Calculated properties

rhombohedral BiNi2FeO6 [No. 146] by r²SCAN+U and HSE06 => maximum e33 over all directions 0.49 C/m2, maximum longitudinal piezoelectric strain coefficient 3.2 pC/N, maximum shear piezoelectric coefficient d 6.8 pC/N, magnitude of the piezoelectric charge constant under hydrostatic pressure 1.2 pC/N, maximum longitudinal piezoelectric voltage coefficient 24.6 mV m/N, largest squared electromechanical coupling coefficient for thickness vibration 0.6 %
monoclinic Y4GaBi [No. 15] by DFT-r2SCAN => Y–Ga nearest-neighbor distance 3.01 Å, Y–Bi nearest-neighbor distance 3.22 Å